We ran r2SCAN meta-GGA on MgCu4Ge [F-43m] and found that its absorptive part of the interband relative permittivity at 0.5 eV is 0.25, its absorptive part of the interband relative permittivity at 0.75 eV is 15, its absorptive part of the interband relative permittivity at 1 eV is 84, its absorptive part of the interband relative permittivity at 1.25 eV is 124, its absorptive part of the interband relative permittivity at 1.5 eV is 53 and its absorptive part of the interband relative permittivity at 2 eV is 20.

When Y6CS5 [C2/m] is calculated with r2SCAN meta-GGA, the second-order elastic constant C46 is 24.0 GPa.

We ran HSE06 hybrid DFT on Li4PaHf3S8 [R-3m] and found that its calculated band gap E_g is 0.00 eV.

We ran HSE06 + spin-orbit coupling on conduction electrons in CdGeO3 ilmenite and found that its S at carrier concentration 1e+18 cm⁻³ and T = 300 K is -312 uV/K, its S at carrier concentration 1e+19 cm⁻³ and T = 300 K is -134 uV/K and its S at carrier concentration 1e+20 cm⁻³ and T = 300 K is -35 uV/K.

We ran r2SCAN meta-GGA on Hf6NbBi2 [P-62m] and found that its average interband contribution to Im(ε) in the 800–2500 nm range is 40.

When Cu2HfTeSeS [C2/m] is calculated with r2SCAN meta-GGA, the shortest Cu–S distance is 2.35 Å, the shortest Cu–Se distance is 2.42 Å, the shortest Hf–S distance is 2.50 Å and the shortest Cu–Te distance is 2.57 Å.

When GaAlS2 [C2/c] is calculated with r2SCAN+rVV10, the B_0 is 23 GPa.

When HgAlTe2 [I4/mcm] is calculated with r2SCAN+rVV10, the V/N is 29.7 Å³/atom.